Simulation summary

According to the study of a defect in HSE06 (on r²SCAN+rVV10's structures), Li at the Zn position (LiZn) in ZnI2 (Ibam) has a defect acceptor charge transition level (CTL) relative to EV from the HSE06 hybrid functional of 0.70 eV and a HSE06 depth of the defect's deepest level from the nearer band edge of 0.70 eV.